DFT results

InAlO3 in P63/mmc; PET-OMAD-S (machine-learned potential); unit cell volume 109.4 Å³; number of atoms in the cell 10; volume per atom 10.94 Å³
chalcopyrite-type NaPN₂; PBEsol; cell volume 173.6 Å³; number of atoms in the cell 16
tetragonal LiMg₁₄MnO₁₆ in No. 123; PBEsol; volume of the conventional unit cell (32 atoms) 297.1 Å³
orthorhombic CdHgSTe in No. 25; PBE; unit cell volume 125.4 Å³; number of formula units Z 1; volume per atom 31.35 Å³
monoclinic Cr₃Te₄ in No. 12; r2SCAN; cell volume V (Z = 2) 351.3 Å³
tetragonal Ru₂RhCo₄Ni in No. 123; PBEsol; unit cell volume 91.08 Å³; number of atoms in the cell 8
rhombohedral NbCu in No. 166; PBEsol; volume of the unit cell (hexagonal axes, 6 atoms) 89.16 Å³
monoclinic Ba₄Nb₂₅O₄₀ in No. 10; PBEsol; unit cell volume 883.9 Å³; number of formula units Z 1